{"formula": "Co₃FeSc₂", "sg": "R3̄m", "case": "+1.6% biaxial strain in the (0001) plane", "xc": "LDA", "density of states N(E) averaged over approximately EF ± 0.2 eV [states/eV per atom]": 0.988, "spin polarization around the Fermi energy [%]": -10.67, "largest local magnetic moment (spin contribution) [μB]": 1.594}
{"formula": "AgO", "sg": "P4₂/mmc", "xc": "LDA", "density of states N(E) averaged over approximately EF ± 0.2 eV [states/eV per atom]": 0.443, "mean Fermi speed [10⁵ m/s]": 3.571}
{"formula": "CuNi", "sg": "Pm3̄m", "case": "on the lattice of PdCu", "xc": "r2SCAN", "density of states N(E) averaged over approximately EF ± 0.2 eV [states/eV per atom]": 1.129, "mean Fermi speed [10⁵ m/s]": 3.099, "spin polarization around the Fermi energy [%]": -65.60, "largest local magnetic moment (spin contribution) [μB]": 0.561}
{"formula": "AlZn₃Sc₄", "sg": "R3̄m", "xc": "HSE12", "density of states N(E) averaged over approximately EF ± 0.2 eV [states/eV per atom]": 0.444}